RuCrO4 in Cmmm
functional: PBEsol
unit cell volume: 117.5 Å³
number of formula units Z: 2
volume per atom: 9.793 Å³

yttrium hafnium zirconium nitride YHfZr2N in P4/mmm, No. 123
functional: r2SCAN
unit cell volume (Z = 1): 99.13 Å³

PtHfS3Te in P3m1, No. 156
functional: BEEF-vdW
volume of the unit cell: 151.4 Å³
number of formula units Z: 1

ordered Pb4Se1.5S1.5 in C2/m, No. 12
functional: r2SCAN
unit-cell volume (28 atoms): 801.9 Å³

Be2PCl in Pna21
functional: HSE06
volume of the conventional unit cell (16 atoms): 300.5 Å³

tantalum niobium selenide TaNb2Se5 in P21/m, No. 11
functional: r²SCAN+rVV10
volume of the conventional unit cell: 1361 Å³
number of atoms in the cell: 64

In3P2As in P3m1
functional: MACE-MPA-0 (machine-learned potential)
cell volume (Z = 1): 165.8 Å³

intermetallic Cu6InSn in P-6m2, No. 187
functional: r2SCAN
cell volume V (Z = 1): 111.7 Å³
volume per atom: 13.96 Å³

Rb3Cu2CdCl9 in P-3m1
functional: r²SCAN+rVV10
unit-cell volume: 361.1 Å³
number of formula units Z: 1

YCd2SbO6 in R3
functional: HSE06
cell volume V (hexagonal axes): 393.4 Å³
number of atoms in the cell: 30

demicheleite-(Br) (BiSBr)
functional: PBEsol+D3
cell volume V: 304.3 Å³
number of formula units Z: 4

NaNbO3 in Im-3
functional: r2SCAN
unit cell volume: 472.8 Å³
number of atoms in the cell: 40